Q: What does HISS give for MgCd3S4 [R3m] (-4.5% biaxial strain in the (10-10) plane)?
A: The theoretical VBM–CBM gap is 2.87 eV.

Q: What does r2SCAN+rVV10 give for InTlK2I4 [P2/m]?
A: The hull distance is 29 meV atom⁻¹, the atomisation energy per atom is 2.71 eV atom⁻¹, the volumetric mass density is 4.42 g/cc and the spin-orbit-corrected formation energy per atom is -1.095 eV atom⁻¹.

Q: What does r²SCAN give for the (110) surface of In2AsSb [Pmc21] (15.4 Å film)?
A: The CBM depth below vacuum is 4.21 eV.

Task: estimate the r²SCAN result for ZnZr3C [Cmmm].
Answer: mean atomic volume 18.2 Å³ per atom